Ba3Zn6Al3SiGe2 [C2] | PET-OMat-S (machine-learned potential) | volume of the unit cell (Z = 2) 665.9 Å³ | volume per atom 22.20 Å³